Simulation summary

[MS2] D022 TiAl3 in I4/mmm, tetragonal: E_f = -0.40 eV atom⁻¹; vs measured: formation enthalpy -35 kcal/mol, or -0.379 eV/atom (298 K)
[r2SCAN meta-GGA] GdOs2Si2 in I4/mmm, tetragonal: Drude plasma energy ħΩ_p = 4.74 eV, square root of the mean-square Fermi velocity = 5.22 ×10⁵ m/s, bulk resistivity × electron mean free path = 12.2 ×10⁻¹⁶ Ω m², min. plasma freq. = 4.25 eV, maximum plasma frequency = 5.60 eV, ρ_0λ along the best axis = 9.04 ×10⁻¹⁶ Ω m²
[r2SCAN meta-GGA] BaAg2In10 in Fmmm, orthorhombic: In 5p orbital occupancy per atom = 2.0, indium 5p band centre (filled states only, Fermi level at zero) = -3.27 eV
[r2SCAN+rVV10] Ga5SbAs4 in I-4: incompressibility = 70 GPa
[r2SCAN+rVV10] amorphous SiC:H (34 at.% Si, 52 at.% C and 14 at.% H, density 2.204 g/cm³) (remark: a learned potential made the glass): Cahill minimum lattice thermal conductivity at 300 K = 1.5 W/m·K, high-T Cahill-Watson-Pohl minimum thermal conductivity = 2.2 W/m·K, longitudinal sound velocity = 9.16 km s⁻¹, transverse sound velocity = 5.59 km s⁻¹
[r2SCAN meta-GGA] Na4Ag2BiAs in Amm2, orthorhombic: volume per atom = 25.1 A^3/atom
[r2SCAN meta-GGA] Na3In(PO4)2 in C2/m, (001) surface, ending in half a plane of Na over O: specific surface energy = 0.61 J/m²
[r2SCAN+rVV10] C16H8F2N2O2 in P21/c: average C Bader charge = 0.30 e, average H Bader charge = 0.21 e, average O Bader charge = -1.20 e, average N Bader charge = -1.33 e, average F Bader charge = -0.70 e